Simulation summary

With PBEsol, we obtain for the (010) surface of Hf2TiC2 [C2/m] (9.2 Å film) a work function of 3.80 eV.
With r²SCAN, we obtain for the (111) surface plane of L12 Mn3Rh [Pm-3m, cubic] (top layer Mn3Rh, then Mn3Rh) a work function of 4.58 eV.